Formula  Symmetry  Theory  Result
AgMg₂InS₄  No. 8  r2SCAN  cell volume (16 atoms) 377.4 Å³
Ni₂Al  No. 189  PBEsol  cell volume (Z = 3) 101.8 Å³
CsEu₂F₇  No. 12  r2SCAN+rVV10  cell volume (40 atoms) 730.8 Å³
AgPO3  P21/c  r2SCAN+rVV10  cell volume (40 atoms) 514.0 Å³; volume per atom 12.85 Å³